{"formula": "Sr3Cu2Cd2P4", "sg": "P-3m1", "xc": "r2SCAN", "volume of the unit cell (Z = 1) [Å³]": 243.4, "volume per atom [Å³]": 22.13}
{"formula": "monoclinic As3Al2N3P2", "sg": "Cm, monoclinic", "xc": "r2SCAN", "cell volume (Z = 2) [Å³]": 339.7, "volume per atom [Å³]": 16.98}